Simulation summary

## boron nitride [#42], sheared by +3% between the [100] and [010] axes
vdW-DF3-opt2 results
energy relative to the unstrained cell: 0.300 meV/atom
shear stress: 0.358 GPa

## In3SbSe2 [#139], [110] axis strained by +2.4%, remaining dimensions unchanged
MACE-MPA-0 (machine-learned potential) results
energy relative to the unstrained cell: 3.527 meV/atom
uniaxial stress, positive in tension: 1.666 GPa

## ordered In0.75Al0.25P0.5As0.5 [#38], under uniaxial strain of +1.5% in the [001] direction
r²SCAN+D3(BJ) results
energy relative to the unstrained cell: 1.112 meV/atom
uniaxial stress, positive in tension: 0.957 GPa

## Pd3In7 [#229], under uniaxial strain of +1.2% in the [001] direction
MACE-MPA-0 (machine-learned potential) results
energy relative to the unstrained cell: 0.889 meV/atom
uniaxial stress, positive in tension: 1.064 GPa